Computed values

CuPt4La (space group #187) | r²SCAN | unit cell volume: 108.7 Å³ | number of atoms in the cell: 6
ordered Sr0.5Ca1.5Pd2In (space group #1) | r²SCAN | unit cell volume (10 atoms): 237.4 Å³
HfZrTiN3 (space group I4mm) | SevenNet-l3i5 (machine-learned potential) | unit cell volume (Z = 2): 135.8 Å³ | volume per atom: 11.32 Å³
CuHf2Ge (space group #11) | r²SCAN | unit cell volume: 141.1 Å³ | number of atoms in the cell: 8